## MgAs2Se4 (R-3m)
r2SCAN+rVV10 results
isochoric heat capacity (50 K): 67.2 J/(mol K)
isochoric heat capacity (100 K): 126.0 J/(mol K)
isochoric heat capacity (200 K): 158.9 J/(mol K)
isochoric heat capacity (298 K): 167.3 J/(mol K)
isochoric heat capacity (600 K): 172.9 J/(mol K)
isochoric heat capacity (1000 K): 173.6 J/(mol K)

## K3NaMo2O8 (C2/c)
r2SCAN results
vibrational entropy (50 K): 53 J/(mol K)
vibrational entropy (100 K): 146 J/(mol K)
vibrational entropy (200 K): 293 J/(mol K)
vibrational entropy (298 K): 398 J/(mol K)
vibrational entropy (600 K): 609 J/(mol K)
vibrational entropy (1000 K): 780 J/(mol K)

## RbCeCoSe3 (Cmcm)
r2SCAN+rVV10 results
energy above hull: 19 meV/atom
cohesive energy: 4.47 eV/atom
states at Fermi level: 0.41 per eV per atom
unenhanced Sommerfeld coefficient: 5.82 mJ/(mol K²)
density: 5.02 g/cm³

## Hf0.73Lu0.16Al0.11O1.865 glass
r2SCAN+rVV10 results
remark: a learned potential made the glass
vibrational entropy at 300 K: 2.44 k_B per atom
zero-point energy: 68.3 meV/atom